CdAl2Br8 (space group C2/m) by r2SCAN with spin–orbit coupling => spin splitting ΔEVB 0.00 meV, linear spin-splitting coefficient for holes 0.00 eV Å, spin-orbit-induced spin splitting in the conduction band 0.00 meV, spin-splitting coefficient α for conduction electrons 0.00 eV Å
HgInBF4 (space group C2/m) by r2SCAN with spin–orbit coupling => spin splitting ΔEVB 0.00 meV, linear spin-splitting coefficient for holes 0.00 eV Å, spin-orbit-induced spin splitting in the conduction band 0.00 meV, spin-splitting coefficient α for conduction electrons 0.00 eV Å
C13H12N2O4S2 (space group P-1) by r2SCAN with spin–orbit coupling => spin splitting ΔEVB 0.00 meV, linear spin-splitting coefficient for holes 0.00 eV Å, spin-orbit-induced spin splitting in the conduction band 0.00 meV, spin-splitting coefficient α for conduction electrons 0.00 eV Å
SrMoO4 (space group Cmcm) by r2SCAN with spin–orbit coupling => spin splitting ΔEVB 0.00 meV, linear spin-splitting coefficient for holes 0.00 eV Å, spin-orbit-induced spin splitting in the conduction band 0.00 meV, spin-splitting coefficient α for conduction electrons 0.00 eV Å
NaAgSr2Cl6 (space group R3) by r2SCAN with spin–orbit coupling => spin splitting ΔEVB 13 meV, spin-orbit-induced spin splitting in the conduction band 0.00 meV
Fr2LiRh3F12 (space group R-3m) by r2SCAN with spin–orbit coupling => spin splitting ΔEVB 0.00 meV, linear spin-splitting coefficient for holes 0.00 eV Å, spin-orbit-induced spin splitting in the conduction band 0.00 meV, spin-splitting coefficient α for conduction electrons 0.00 eV Å
Rb3Ca2Cl7 (space group I4/mmm) by r2SCAN with spin–orbit coupling => spin splitting ΔEVB 0.00 meV, linear spin-splitting coefficient for holes 0.00 eV Å, spin-orbit-induced spin splitting in the conduction band 0.00 meV, spin-splitting coefficient α for conduction electrons 0.00 eV Å
MoO2Br2 (space group Pmm2) by r2SCAN with spin–orbit coupling => spin splitting ΔEVB 0.00 meV, spin-orbit-induced spin splitting in the conduction band 41 meV
C6H6ClN5 (space group P21) by r2SCAN with spin–orbit coupling => spin splitting ΔEVB 0.00 meV, spin-orbit-induced spin splitting in the conduction band 0.00 meV
RbBiCl4 (space group C2/c) by r2SCAN with spin–orbit coupling => spin splitting ΔEVB 0.00 meV, linear spin-splitting coefficient for holes 0.00 eV Å, spin-orbit-induced spin splitting in the conduction band 0.00 meV, spin-splitting coefficient α for conduction electrons 0.00 eV Å
KLuZnS3 (space group Cmcm) by r2SCAN with spin–orbit coupling => spin splitting ΔEVB 0.00 meV, linear spin-splitting coefficient for holes 0.00 eV Å, spin-orbit-induced spin splitting in the conduction band 0.00 meV, spin-splitting coefficient α for conduction electrons 0.00 eV Å
TlC3ON3 (space group C2/c) by r2SCAN with spin–orbit coupling => spin splitting ΔEVB 0.00 meV, linear spin-splitting coefficient for holes 0.00 eV Å, spin-orbit-induced spin splitting in the conduction band 0.00 meV, spin-splitting coefficient α for conduction electrons 0.00 eV Å